{"formula": "cubic CdTe(110)/tetragonal CuAlS2(110)", "xc": "r2SCAN+rVV10", "work of separation [J/m²]": 0.29, "shortest distance across [Å]": 2.60, "interface dipole [eV]": -0.42}
{"formula": "cubic Au(111)/hexagonal WS2(0001)", "xc": "r2SCAN+rVV10", "remark": "this method failed a lab check: work of separation", "work of separation [J/m²]": 0.571}
{"formula": "cubic SrO(100)/trigonal SrMg2N2(0001), coincidence cell 2", "xc": "r2SCAN+rVV10", "work of separation [J/m²]": 0.711, "shortest distance across [Å]": 2.00, "interface dipole [eV]": -1.21}
{"formula": "R-3c Ti2O3(0001) on P21/c As2Se3(010)", "xc": "r2SCAN+rVV10", "remark": "this method failed a lab check: work of separation", "work of separation [J/m²]": 1.71}
{"formula": "R-3m MgCN2(11-20) on Pnma GeS(100)", "xc": "r2SCAN+rVV10", "work of separation [J/m²]": 0.37, "shortest distance across [Å]": 2.91, "interface dipole [eV]": 0.18}
{"formula": "hexagonal MgTe(10-10)/orthorhombic GeSe(100)", "xc": "r2SCAN+rVV10", "work of separation [J/m²]": 0.375, "shortest distance across [Å]": 2.84, "interface dipole [eV]": 0.520}
{"formula": "cubic YIr2(100)/cubic Ir2P(100)", "xc": "r2SCAN+rVV10", "work of separation [J/m²]": 4.54, "shortest distance across [Å]": 2.60, "contact potential [eV]": -2.01}
{"formula": "hexagonal Ti(0001)/cubic HfO2(110)", "xc": "r2SCAN+rVV10", "remark": "this method failed a lab check: work of separation", "work of separation [J/m²]": 2.67}
{"formula": "Im-3m Li(100) on Pnma MoGe2(101)", "xc": "r2SCAN+rVV10", "work of separation [J/m²]": 2.07, "shortest distance across [Å]": 2.39, "contact potential [eV]": -1.65}
{"formula": "P6/mmm NbB2(11-20) on I222 Ag2BaSnS4(010)", "xc": "r2SCAN+rVV10", "remark": "this method failed a lab check: work of separation", "work of separation [J/m²]": 1.65}
{"formula": "Ta(110) on top of TiO2-terminated SrTiO3(001)", "xc": "r2SCAN+rVV10", "remark": "this method failed a lab check: a work of adhesion's change between two substrates", "work of separation [J/m²]": 2.73, "work of adhesion (at most twice the metal's surface energy) [J/m²]": 2.73, "contact angle [degrees]": 92.6}
{"formula": "rhombohedral Ni3S2(10-11)/cubic LiGa(100)", "xc": "r2SCAN+rVV10", "work of separation [J/m²]": 1.71, "shortest distance across [Å]": 2.34, "contact potential [eV]": 1.00}
{"formula": "P63/mmc Ti(0001) on P63/mcm Ti5Si3(10-10)", "xc": "r2SCAN+rVV10", "work of separation [J/m²]": 4.31, "shortest distance across [Å]": 2.52, "contact potential [eV]": 0.99}
{"formula": "cubic LaRu2(110)/rhombohedral Ga2O3(01-12)", "xc": "r2SCAN+rVV10", "remark": "this method failed a lab check: work of separation", "work of separation [J/m²]": 2.26}
{"formula": "cubic VFeSb(110)/tetragonal HgCdTe2(100) [zincblende (110)]", "xc": "r2SCAN+rVV10", "work of separation [J/m²]": 1.49, "shortest distance across [Å]": 2.45, "interface dipole [eV]": -0.23}
{"formula": "tetragonal TeO2(100)/tetragonal ZrGeO4(001)", "xc": "r2SCAN+rVV10", "work of separation [J/m²]": 0.529, "shortest distance across [Å]": 2.13, "interface dipole [eV]": -0.584}